{"compound": "Mn3CrMo2", "space_group": "R-3m, #166", "system": "+1% biaxial strain in the (0001) plane", "method": "WC", "DOS near EF (about ±0.2 eV) [states/eV per atom]": 1.450}
{"compound": "SrMgNi4", "space_group": "F-43m", "method": "DFT (r2SCAN)", "Curie temp. [K]": 209, "TMF [K]": 250, "Weiss temperature θW [K]": 250, "magnon energy bandwidth [meV]": 498}
{"compound": "Ga2CuAgSe4", "space_group": "I-4, #82", "system": "N_Se center", "method": "r²SCAN with HSE06 band edges", "transition level ε(-/0) measured from the VBM [eV]": 0.05, "transition level ε(-/0) measured down from the CBM [eV]": 1.26}
{"compound": "lithiowodginite (Ta3LiO8)", "method": "DFT (r2SCAN)", "strongest IR peak position [cm-1]": 594, "intensity of the strongest infrared line [km/mol]": 3178, "total IR intensity [km/mol]": 17689, "max. polar LO freq. [cm-1]": 908}
{"compound": "HfMoN", "space_group": "P4/nmm", "method": "DFT (r2SCAN)", "Mo–N nearest-neighbor distance [angstrom]": 2.22, "Hf–N nearest-neighbor distance [angstrom]": 2.25}
{"compound": "wurtzite ZnO", "space_group": "P6_3mc, #186", "method": "AMSET without the carriers' screening of phonons (r²SCAN's bands fitted to HSE06's, with spin-orbit coupling)", "fraction of electron scattering due to polar phonons in the pure crystal at 900 K [%]": 93, "AMSET n-type PF_best/PF_worst at 900 K and the optimal doping for the best axis": 1.0, "maximum n-type power factor along the best axis at 900 K (AMSET) [μW/(cm K²)]": 3.5, "electrical conductivity at an electron concentration of 10¹⁹ cm⁻³ and 900 K (AMSET) [S/cm]": 38, "AMSET-calculated mobility at 900 K for an electron concentration of 10¹⁹ cm⁻³ [cm²/(V s)]": 24}
{"compound": "LaCuAg3Si2", "space_group": "Amm2", "system": "-3% biaxial strain in the (001) plane", "method": "DFT-PBEsol", "remark": "doubtful", "strain energy Es [meV per atom]": 13.00}
{"compound": "Sc3Ir2In3", "space_group": "P-62m", "method": "DFT (r2SCAN)", "C_abs/V of a small sphere in water (400–700 nm) [μm²/μm³]": 17, "C_abs/V of a small sphere in water (700–1350 nm) [μm²/μm³]": 5.2}
{"compound": "(001)-oriented Zr8N5 surface", "space_group": "P-4m2, #115", "method": "DFT (r2SCAN)", "surface energy γ [J m⁻²]": 1.66}
{"compound": "Be3Cd4Si3O12Se", "space_group": "P-43n, #218", "method": "DFT (r2SCAN)", "1D u_rms(Cd) at 298 K [angstrom]": 0.093, "1D u_rms(Be) at 298 K [angstrom]": 0.080, "1D u_rms(Si) at 298 K [angstrom]": 0.068, "1D u_rms(O) at 298 K [angstrom]": 0.090, "1D u_rms(Se) at 298 K [angstrom]": 0.094}
{"compound": "TiScSbO6", "space_group": "P-31c, #163", "system": "holes", "method": "HSE06 + SOC", "largest ratio of power factor to scattering time at 300 K [×10¹⁰ W/(m K² s)]": 21, "largest ratio of power factor to scattering time at 600 K [×10¹⁰ W/(m K² s)]": 40, "largest ratio of power factor to scattering time at 900 K [×10¹⁰ W/(m K² s)]": 45}
{"compound": "Sc2PdAl3", "space_group": "P63/mmc", "method": "DFT (r2SCAN)", "DOS(EF) [per eV per atom]": 0.61}
{"compound": "Ti4O3N", "space_group": "Pm-3m, #221", "method": "DFT (r2SCAN)", "magnetic moment per atom [μ_B/atom]": 0.03}
{"compound": "Ti5Ge3C", "space_group": "P63/mcm", "method": "DFT (r2SCAN)", "Ti–C nearest-neighbor distance [angstrom]": 2.15, "Ti–Ge nearest-neighbor distance [angstrom]": 2.64, "Ti–Ti nearest-neighbor distance [angstrom]": 2.64}
{"compound": "Ga4B2N4AsP", "space_group": "Cm, #8", "method": "WC", "remark": "doubtful: it includes the strain energy of another functional's geometry", "heat of formation [eV atom⁻¹]": -0.37}
{"compound": "WMnMg2O6", "space_group": "R3, #146", "method": "r²SCAN+U and HSE06", "high-frequency dielectric constant ε∞": 4.25, "ionic contribution to the dielectric constant": 12.1, "index of refraction (n)": 2.06, "birefringence Δn": 0.012, "reflectance R (hν < Eg)": 0.120, "electronic polarizability αe [Å³ per formula unit]": 13.5}